crystal, symmetry, system, functional, "work of adhesion to Pt(111) by a learned potential, on a structure that it relaxed and DFT didn't [J/m²]"
orthorhombic MnZnO2, No. 33, partner: Pt(111), "a learned potential, on a structure that it relaxed and DFT didn't", 1.57